[r²SCAN] silica [Pna2_1]: volume of the unit cell (24 atoms) = 412.6 Å³
[r²SCAN] Na4LiF5 [Immm]: cell volume = 227.2 Å³, number of formula units Z = 2
[PET-OMat-S (machine-learned potential)] NaCuSe [P4/nmm]: unit-cell volume = 114.9 Å³, number of atoms in the cell = 6
[rVV10] Hf4ZrS9Te [P3m1]: conventional cell volume (15 atoms) = 353.3 Å³
[MACE-MPA-0 (machine-learned potential)] Pb3CdSn2Te6 [Amm2]: cell volume (Z = 2) = 806.1 Å³
[r²SCAN] Hf3Si2 [P4/mbm]: volume of the unit cell (10 atoms) = 179.1 Å³
[PBEsol] LiIn [Pm-3m]: cell volume (Z = 1) = 37.40 Å³
[PBEsol] PdNiSi [F-43m]: unit cell volume (12 atoms) = 168.6 Å³